* crystalline Mo3WC4–a-ZrO2 interface, with 2 interfacial O atoms per nm²: r2SCAN with HSE06 band edges (remark: a learned potential made the glass; doubtful) hole Schottky barrier 3.29 eV
* CdO (space group I4/mcm): DFT-PBEsol density of states within about 0.4 eV of the Fermi energy 0.138 states/eV per atom
* GaSbO4 (space group P2/c): LAK photon energy at which the absorption coefficient reaches 10 μm⁻¹ 4.573 eV, reflectivity at 589 nm 11.34 %, real part of the complex refractive index at 589 nm 2.016, extinction coefficient at 589 nm 0.000, real part of the complex refractive index at 193 nm 2.111, extinction coefficient at 193 nm 0.415
* Ba3In5 (space group Cmcm): DFT-r2SCAN worst-axis ρ0λ 77.9 ×10⁻¹⁶ Ω m²
* IrPtCu2Al4 (space group P3m1): AM05 (remark: doubtful: it includes the strain energy of another functional's geometry) formation energy per atom -0.58 eV/atom
* Rb2TiF5 (space group Immm): r2SCAN+U shifted to the HSE06 gap n∞ 1.44, high-frequency dielectric constant 2.08, real part of the complex refractive index at 589 nm 1.45, birefringence Δn at long wavelengths 0.021, Δn(589 nm) 0.022, reciprocal dispersive power 75
* RuC4O4F6 (space group P-1): r2SCAN+rVV10 total magnetic moment per atom 0.07 μB/atom
* Cd4SSe2Te (space group I-42m): DFT-HSE06 theoretical band-gap energy 1.53 eV
* PuVCl6 (space group C2/m): DFT-HSE06 theoretical minimum direct energy gap 1.84 eV
* MoGe2 (space group P6222): DFT-r2SCAN D(EF) 0.070 per eV per atom
* MgGa2GeN4 (space group I-42m): DFT-r2SCAN first moment of the normalized magnesium partial phonon density of states 353 cm-1, first moment of the normalized gallium partial phonon density of states 237 cm-1, first moment of the normalized germanium partial phonon density of states 283 cm-1, first moment of the normalized nitrogen partial phonon density of states 591 cm-1
* yttrium dodecaboride (110) on CdZnTe2(100) [zincblende (110)]: r2SCAN+rVV10 with HSE06 band edges (remark: this method failed a lab check: a barrier's change between two metals on one substrate) electron Schottky barrier 0.73 eV, hole Schottky barrier 0.80 eV
* Na2Bi2PaSe6 (space group C2/m): r2SCAN+rVV10 me* (DOS) 2.1 m_e, electron effective density of states (Nc) at 300 K 7.5e+19 cm⁻³, energy of the next same-spin conduction band above the lowest conduction band 0.18 eV, ΔE from CBM to opposite-spin CBM 0.02 eV, density of states effective mass of holes 21 m_e, effective density of states in the valence band at 300 K 2.4e+21 cm⁻³
* RhAsO4 (space group I41md): DFT-r2SCAN Tr(ε∞)/3 7.46
* C10H4CuN5O2 (space group P-1): r2SCAN+rVV10 total magnetic moment per atom 0.00 μB/atom
* PtCuAl (space group Imma), pressurized to 10 GPa: DFT-PBEsol average volume per atom 12.6 Å^3/atom